Task: estimate the r2SCAN result for K2HfCl2I4 (space group C2/m) (+2.4% uniaxial strain along [001], other dimensions held).
Answer: orientationally averaged electronic relative permittivity εr,∞ 3.415 and isotropically averaged refractive index n(λ → ∞) 1.848

Q: What does r2SCAN give for ordered YPd₂Ga₀.₅Al₁.₅ (space group P4̄m2, #115)?
A: The spectral width of the hyperbolic regime is 0.00 eV and the mean imaginary part of the interband dielectric function from 800 to 2500 nm is 32.

Task: estimate the r²SCAN+rVV10 result for pyrite-type MnTe₂.
Answer: calculated Eg^SOC 0.00 eV

Task: estimate the r²SCAN+rVV10 with HSE06 band edges result for the P4₂/mbc PdSe(110)/I4̄2d AgAlSe₂(101) heterojunction.
Answer: ΔEv (PdSe relative to AgAlSe₂) 0.0786 eV and ΔEc (PdSe relative to AgAlSe₂) -1.33 eV

Q: What does r2SCAN give for Ga₂ZnAu (space group P2₁/m, #11)?
A: The ρλ along the worst axis is 15.9 ×10⁻¹⁶ Ω m².

Q: What does HSE06 give for SnCdAsP (110) (space group I2₁2₁2₁, #24) (top layer CdSnAs₂, then CdSnP₂, from the bulk band edges)?
A: The E_vac − E_VBM is 5.31 eV.

Task: estimate the BEEF-vdW result for Ir₅Mn (space group Cmmm, #65) (remark: doubtful: it includes the strain energy of another functional's geometry).
Answer: formation energy from the elements -0.09 eV/atom

Q: What does r2SCAN give for Ga₂Zn₂Ir₃ (space group R3̄m, #166)?
A: The shear modulus is 55.0 GPa, the Young's modulus E is 150 GPa, the Poisson's ratio is 0.37, the D_calc is 13.4 g cm⁻³, the bulk modulus (K) is 187 GPa and the universal anisotropy is 0.67.

Task: estimate the r²SCAN+U result for Ti₂CrSr₃O₉ (space group C2/m, #12).
Answer: 11 component of the elastic stiffness tensor in Voigt notation 345 GPa, 12 component of the elastic stiffness tensor in Voigt notation 107 GPa, 13 component of the elastic stiffness tensor in Voigt notation 105 GPa, 22 component of the elastic stiffness tensor in Voigt notation 355 GPa, 23 component of the elastic stiffness tensor in Voigt notation 106 GPa and 33 component of the elastic stiffness tensor in Voigt notation 352 GPa

Q: What does r2SCAN give for Au₅Cu₄Pt₄ (space group I4/m, #87)?
A: The optical dielectric constant (real part, 633 nm) is -11 and the imaginary permittivity ε″ at 633 nm is 19.

Q: What does r2SCAN give for Al₅FeHf (space group P4/mmm, #123) (remark: metallic, and in good metals electrons carry most of the heat)?
A: The bulk-to-shear modulus ratio is 1.36, the longitudinal wave speed cL is 6.34 km/s, the transverse sound velocity is 3.86 km/s, the average acoustic velocity is 4.27 km/s, the ΘD is 504 K and the minimum lattice thermal conductivity is 1.2 W/m·K.

Q: What does r²SCAN+rVV10 give for Ga₂TeSeS (space group Cc, #9)?
A: The bulk modulus is 34 GPa.

Task: estimate the r²SCAN+rVV10 result for the random-alloy phase of HgS₀.₂₃₈Te₀.₇₆₂ (space group P3₂21, #154).
Answer: energy of mixing 19.9 meV/atom, alloy interaction parameter 0.220 eV per shared site, D_calc 8.62 g cm⁻³ and (V − V_Vegard)/V_Vegard 1.3 %

Task: estimate the r²SCAN+U result for RbVP2O7 (space group P21/c).
Answer: first-neighbor distance r(P–O) 1.50 Å, first-neighbor distance r(V–O) 1.95 Å and first-neighbor distance r(Rb–O) 2.86 Å

Q: What does r2SCAN give for Ag₂Pd₇Sr₃ (space group R3̄m, #166)?
A: The Bader partial charge averaged over Sr sites is 1.37 e, the Bader partial charge averaged over Pd sites is -0.55 e and the Bader partial charge averaged over Ag sites is -0.14 e.

Q: What does HSE06 give for Si on Ga's site next to a vacancy of In in CuAu-I ordered InGaAs2 (space group P-4m2) (an ordered alloy) (remark: Si_Ga–v_In(-2) can rearrange into a lower defect; Si_Ga–v_In can rearrange into a lower defect; v_In can rearrange into a lower defect)?
A: The binding energy of the complex (energy released on pairing) for Si_{Ga}• + V_{In}′′ + e⁻ ⇌ (Si_{Ga}–V_{In})′′ is 0.81 eV.

Q: What does r2SCAN give for BiTlP₂S₆ (space group P2₁, #4)?
A: The convex hull distance ΔE_hull is 0.0 meV/atom, the crystal binding energy relative to isolated atoms is 3.32 eV/atom, the D_calc is 4.44 g cm⁻³ and the formation energy with SOC is -0.383 eV/atom.

Task: estimate the r²SCAN+rVV10 result for the NiAl(110)/MoB(110) interface.
Answer: ideal work of separation (W_sep) 3.42 J/m^2, Wad (capped at 2γ_metal) 3.42 J/m^2, contact angle 45 ° and film–substrate separation 1.53 Å

Task: estimate the HSE06 result for Rb₂SnI₆O₁₈ (space group R3̄, #148).
Answer: high-frequency dielectric constant 3.53, optical index n 1.88, optical anisotropy Δn 0.025, sub-bandgap reflectance 0.093 and αel 48.4 Å³ per formula unit

Q: What does r²SCAN+rVV10 give for CO₂ (221) (space group Pa3̄, #205)?
A: The surface energy σ is 0.14 J/m^2.

Task: estimate the r²SCAN + SOC result for mobile holes (h⁺) in BaB₂Se₆ (space group Cmce, #64).
Answer: 300 K Seebeck coefficient when doped to 1e+18 carriers per cubic centimeter 462 μV/K, 300 K Seebeck coefficient when doped to 1e+19 carriers per cubic centimeter 269 μV/K, 300 K Seebeck coefficient when doped to 1e+20 carriers per cubic centimeter 113 μV/K and 300 K Seebeck coefficient when doped to 1e+21 carriers per cubic centimeter 40 μV/K

Q: What does HSE06 give for FeZnAg₂F₇ weberite (101) (top layer 2 F, then 2 F and AgZn₂Fe, from the bulk band edges)?
A: The conduction band minimum below the vacuum level is 4.74 eV.

Task: estimate the r²SCAN with HSE06 band edges result for F on O's site in LuNbO4 (space group P2/c) (site 4g at 0.25 0.07 0.59) (remark: further charges may be stable).
Answer: number of unpaired spins in charge state +1 0.00 and number of unpaired spins in charge state 0 1

Task: estimate the r²SCAN shifted to the HSE06 gap result for FeLi₃NaH₆ (space group R3̄m, #166).
Answer: refractive index in the long-wavelength limit 1.77, high-frequency dielectric constant 3.14, optical constant n at 589 nm 1.81, double refraction at long wavelengths 0.006, refractive-index anisotropy at 589 nm 0.007 and Abbe number 26